DFT results

Task: estimate the r2SCAN+rVV10 result for Y<sub>6</sub>SiTe<sub>3</sub>Se<sub>2</sub> (space group C2/m).
Answer: G 42.9 GPa, elastic modulus 107 GPa, negative ratio of transverse to axial strain 0.25, ρ 5.74 g/cm³, bulk modulus (K) 71.5 GPa and universal anisotropy 1.2

Task: estimate the r2SCAN+U result for CoFeCrO<sub>4</sub> (space group P4<sub>1</sub>22).
Answer: G 72.6 GPa, elastic modulus 193 GPa, negative ratio of transverse to axial strain 0.33, ρ 5.17 g/cm³, bulk modulus (K) 190 GPa and universal anisotropy 0.44

Q: What does DFT (r2SCAN) give for SrMgPdGa (space group R3m)?
A: The G is 20.3 GPa, the elastic modulus is 53.0 GPa, the negative ratio of transverse to axial strain is 0.31, the ρ is 4.82 g/cm³, the bulk modulus (K) is 44.0 GPa and the universal anisotropy is 1.2.

In experiments on Ag2MnSnS4 (Pmn21), the density is 4.574 g/cm³ (agmantinite, orthorhombic, natural mineral, from X-ray cell).
Q: What does DFT (r2SCAN) give for wurtz-stannite Ag<sub>2</sub>MnSnS<sub>4</sub>?
A: The G is 14.3 GPa, the elastic modulus is 39.5 GPa, the negative ratio of transverse to axial strain is 0.38, the ρ is 4.55 g/cm³, the bulk modulus (K) is 55.8 GPa and the universal anisotropy is 0.39.

Task: estimate the DFT (r2SCAN) result for TlPd2Se3 (space group P-3m1).
Answer: G 15.6 GPa, elastic modulus 40.1 GPa, negative ratio of transverse to axial strain 0.28, ρ 7.66 g/cm³, bulk modulus (K) 24.9 GPa and universal anisotropy 2.6

Task: estimate the r2SCAN+rVV10 result for CdZnSn<sub>2</sub>Sb<sub>4</sub> (space group I-4).
Answer: G 23 GPa and elastic modulus 60 GPa

Q: What does r2SCAN+rVV10 give for TlIn<sub>5</sub>Se<sub>7</sub> (space group P2<sub>1</sub>/m)?
A: The G is 22 GPa and the elastic modulus is 56 GPa.

Task: estimate the DFT (r2SCAN) result for Ce(CO3)2 (space group I-42d).
Answer: G 36.5 GPa, elastic modulus 98.2 GPa, negative ratio of transverse to axial strain 0.35, ρ 4.13 g/cm³, bulk modulus (K) 97.9 GPa and universal anisotropy 2.0

Task: estimate the r2SCAN+U result for La<sub>5</sub>Mo<sub>2</sub>O<sub>12</sub> (space group P1).
Answer: G 50.8 GPa, elastic modulus 135 GPa, negative ratio of transverse to axial strain 0.33, ρ 6.07 g/cm³, bulk modulus (K) 135 GPa and universal anisotropy 0.16

Task: estimate the r2SCAN+rVV10 result for NaPrSnS3 (space group P3m1).
Answer: G 26 GPa and elastic modulus 65 GPa

Q: What does DFT (r2SCAN) give for Fe<sub>2</sub>Rh<sub>3</sub>Pt<sub>3</sub> (space group Pmmm)?
A: The G is 121 GPa, the elastic modulus is 313 GPa, the negative ratio of transverse to axial strain is 0.29, the ρ is 14.8 g/cm³, the bulk modulus (K) is 249 GPa and the universal anisotropy is 0.48.

Q: What does DFT (r2SCAN) give for ZnZrNb<sub>2</sub>O<sub>8</sub> (space group P2)?
A: The G is 55 GPa and the elastic modulus is 149 GPa.

Q: What does DFT (r2SCAN) give for TbMn2Ge2 (space group I4/mmm)?
A: The G is 52.5 GPa, the elastic modulus is 131 GPa, the negative ratio of transverse to axial strain is 0.25, the ρ is 7.59 g/cm³, the bulk modulus (K) is 86.0 GPa and the universal anisotropy is 0.00.

Task: estimate the r2SCAN+rVV10 result for Pd<sub>5</sub>Pt<sub>2</sub> (space group C2/m).
Answer: G 61 GPa and elastic modulus 167 GPa

Q: What does DFT (r2SCAN) give for V<sub>2</sub>BC (space group Cmcm)?
A: The G is 194 GPa and the elastic modulus is 474 GPa.

Task: estimate the DFT (r2SCAN) result for MnPt<sub>9</sub>Ga<sub>2</sub> (space group P4/mmm).
Answer: G 75.9 GPa, elastic modulus 205 GPa, negative ratio of transverse to axial strain 0.35, ρ 18.1 g/cm³, bulk modulus (K) 234 GPa and universal anisotropy 0.36

Q: What does DFT (r2SCAN) give for Ti<sub>2</sub>Rh<sub>5</sub>Ge (space group Pbam)?
A: The G is 108 GPa, the elastic modulus is 282 GPa, the negative ratio of transverse to axial strain is 0.30, the ρ is 10.2 g/cm³, the bulk modulus (K) is 237 GPa and the universal anisotropy is 0.36.

Task: estimate the DFT (r2SCAN) result for InLaMnS₃ (space group Pnma, no. 62).
Answer: G 21.0 GPa, elastic modulus 53.9 GPa, negative ratio of transverse to axial strain 0.28, ρ 4.55 g/cm³, bulk modulus (K) 41.1 GPa and universal anisotropy 0.26

Q: What does DFT (r2SCAN) give for ordered Ga<sub>0.25</sub>Al<sub>0.75</sub>N (space group Pm)?
A: The G is 127 GPa and the elastic modulus is 317 GPa.

Q: What does DFT (r2SCAN) give for La<sub>3</sub>Ni<sub>2</sub>Ir<sub>7</sub> (space group R-3m)?
A: The G is 63.2 GPa, the elastic modulus is 171 GPa, the negative ratio of transverse to axial strain is 0.35, the ρ is 14.7 g/cm³, the bulk modulus (K) is 196 GPa and the universal anisotropy is 0.46.

Task: estimate the r2SCAN+U result for NiAsO2 (space group R-3m).
Answer: G 67.9 GPa, elastic modulus 177 GPa, negative ratio of transverse to axial strain 0.30, ρ 6.01 g/cm³, bulk modulus (K) 135 GPa and universal anisotropy 1.5

Task: estimate the r2SCAN+rVV10 result for Ca<sub>3</sub>CdO<sub>4</sub> (space group I4/mmm).
Answer: G 77 GPa and elastic modulus 191 GPa

Task: estimate the r2SCAN+U result for GaV<sub>3</sub>O<sub>8</sub> (space group Cm).
Answer: G 62 GPa and elastic modulus 164 GPa

Task: estimate the DFT (r2SCAN) result for Cu<sub>2</sub>ZnTeO<sub>6</sub> (space group C2/c).
Answer: G 33.5 GPa, elastic modulus 92.8 GPa, negative ratio of transverse to axial strain 0.39, ρ 5.52 g/cm³, bulk modulus (K) 132 GPa and universal anisotropy 2.0